Simulation summary

r2SCAN+rVV10 run on ZrHSeBr (#160) finished: lattice strain on going from bulk to free-standing monolayer = 0.0 %, centre-to-centre layer separation in the crystal = 6.82 angstrom, closest atomic contact between neighboring layers = 3.79 angstrom